Simulation summary

r2SCAN+rVV10 run on LaMgPd in P-62m, #189 finished: magnetic moment per formula unit = 0.00 μB
LDA run on Nb3AlB5 in P-62m finished: magnetic moment per formula unit = 0.00 μB